| Crystal | Symmetry | Case | Method | Longest distance from Be to its first shell of neighbours [Å] | Strain normal to the (001) plane [%] |
|---|---|---|---|---|---|
| Be2HgZnTeSe3 | Cm | -1.6% biaxial strain in the (001) plane | r²SCAN | 2.522 | 1.448 |